DFT results

Compound	Symmetry	System	Functional	Remark	Result
rhombohedral Sr₂Ti₇O₁₆	R3̄	-	r²SCAN	-	high-frequency dielectric constant 6.22; ε_ionic 91.9; refraction index 2.49; refractive index anisotropy (Δn) 0.079; reflectance in the transparent region below the gap 0.183; high-frequency polarizability α∞ 40.7 Å³ per formula unit
tetragonal copper selenophosphate (Cu₃PSe₄)	I4̄2m	-	r2SCAN + spin-orbit coupling	The undoped crystal's own electrons and holes change the coefficient by 10 μV/K or more up to 10¹⁸ per cm³ at 300 K, up to 10¹⁹ at 600 K and up to 10²⁰ at 900 K, and the second set's often at heavier doping and lower temperature too. Those values, of which some even have their sign reversed, hang on the gap, and on giving electrons and holes the same relaxation time. r2SCAN usually makes a gap too narrow. HSE06 gives these bands a gap of 0.89 eV	300 K intrinsic carrier concentration 1.7e+17 cm⁻³; 600 K intrinsic carrier concentration 6.4e+18 cm⁻³; 900 K intrinsic carrier concentration 3.2e+19 cm⁻³
tetragonal ZnInAlSe₄	I4̄	-	r2SCAN+rVV10 shifted to the HSE06 gap	-	refractive index at 589 nm (E ⊥ c) 2.68; c-axis refractive index at 589 nm 2.67
orthorhombic CdSbP	I2₁2₁2₁	-	r²SCAN	-	magnetic moment 0.0 μ_B/atom
rhombohedral bismuth nickelate (BiNiO₃)	R3	-	r2SCAN+U	-	per-axis rms displacement of Bi atoms from equilibrium at 0 K 0.029 angstrom; per-axis rms displacement of Ni atoms from equilibrium at 0 K 0.039 angstrom; per-axis rms displacement of O atoms from equilibrium at 0 K 0.057 angstrom
hexagonal SrPd₂In(0001)	P6₃/mmc	-	r²SCAN	-	work function 2.1 eV
Y3Zn2In4	C2/m	-	r²SCAN	-	elastic constant C44 54.4 GPa; elastic constant C55 34.9 GPa; elastic constant C66 54.3 GPa; elastic constant C15 -11.0 GPa; elastic constant C25 1.0 GPa; elastic constant C35 -16.0 GPa
TbV4Fe8	I4/mmm	-	r²SCAN	-	ΔHf 0.0 eV per atom
tetragonal ordered Hg₀.₅Zn₀.₅Se	P4̄m2	-	HSE06 + spin-orbit coupling	-	Seebeck coefficient at zero doping and 600 K with 1/τ(E) ∝ DOS(E) -672 μV K⁻¹
hexagonal Ti₄GeN₂S	P6̄m2	-	r²SCAN	-	ΔHf -1.5 eV per atom
alpha-hafnium oxide phosphate	-	holes in the valence band	HSE06 + spin-orbit coupling	-	thermoelectric power at 900 K and a carrier density of 1e+18 cm⁻³ 811 μV K⁻¹; thermoelectric power at 900 K and a carrier density of 1e+19 cm⁻³ 612 μV K⁻¹; thermoelectric power at 900 K and a carrier density of 1e+20 cm⁻³ 414 μV K⁻¹; thermoelectric power at 900 K and a carrier density of 1e+21 cm⁻³ 216 μV K⁻¹
monoclinic Pu₂(CN₂)₃	C2/m	-	r²SCAN	-	atomic volume 14 Å³/atom
Sc6Tl2O	Fm-3m	(311) surface	r²SCAN	-	work function 3.5 eV
rhombohedral CsCdAsO₄	R3̄	-	r²SCAN	-	conduction-band effective mass 0.45 m0
SrLa2GeN4	Cmcm	-	r²SCAN	-	electron m* (∥ a) 0.23 m0; effective electron mass in the c direction 0.68 m0; me*[010] 1.1 m0
rhombohedral Y₃ScO₆	R3̄	nitrogen substitutional on oxygen (NO), 18f (0.03, 0.21, 0.4)	r2SCAN with HSE06 band edges	-	zero-phonon transition energy for electron capture by the q = 0 defect 3.85 eV; relaxation energy for electron capture in charge state 0 1.09 eV; mean phonon energy Eph for capture of an electron by the 0 charge state 54 meV; lower bound to the Huang-Rhys S factor for electron capture at a centre in charge state 0 20.2; free-to-bound emission peak (radiative electron capture, initial q = 0) 2.76 eV
orthorhombic YWN₃	Cmcm	at T = 300 K	r²SCAN	-	median vg of heat-carrying phonons along the direction of lowest κ 2.2 km/s; median τ of heat-carrying phonons along the direction of lowest κ 21 ps
orthorhombic Ca₂CoRh₂Ir₂B₄	Fmmm	-	r²SCAN	-	ħω_p 3.11 eV; RMS Fermi velocity 3.66 ×10⁵ m/s; ρ·λ 21.5 ×10⁻¹⁶ Ω m²; smallest intraband plasma frequency 2.25 eV; Drude plasma energy (maximum over directions) 3.80 eV; figure of merit ρλ along the optimal transport axis 16.1 ×10⁻¹⁶ Ω m²
tetragonal Pd₄Cu₃As	I4/mmm	-	r²SCAN	-	ħω_p 5.10 eV; RMS Fermi velocity 6.28 ×10⁵ m/s; ρ·λ 12.3 ×10⁻¹⁶ Ω m²; smallest intraband plasma frequency 4.45 eV; Drude plasma energy (maximum over directions) 5.40 eV; figure of merit ρλ along the optimal transport axis 10.9 ×10⁻¹⁶ Ω m²
hexagonal Ta₂Co₃Si	P6₃/mmc	-	rMS-RPBEl	-	atomic volume 12 Å³/atom
Ta2W2O11	C2	-	r²SCAN	-	atomic volume 19 Å³/atom
orthorhombic strontium pyrotantalate (Sr₂Ta₂O₇)	Cmc2₁	-	TASK	-	conduction-band effective mass 0.80 m0
C26H34N2O4	P1	-	r2SCAN+rVV10	-	mean atoms-in-molecules (AIM) charge on C 0.16 e; mean atoms-in-molecules (AIM) charge on H 0.04 e; mean atoms-in-molecules (AIM) charge on O -0.97 e; mean atoms-in-molecules (AIM) charge on N -0.76 e
B33 TiNi	Cmcm	dilute As solute	r²SCAN	it replaces Ni; with a chemical potential of -0.76 eV for the replaced atom	solution energy relative to the elemental solute -1.30 eV